First-principles data

| formula | symmetry | theory | mean distance from the S site to its first shell of neighbours [Å] |
|---|---|---|---|
| NbLuS4 | C2/c, no. 15 | DFT-r2SCAN | 2.401 |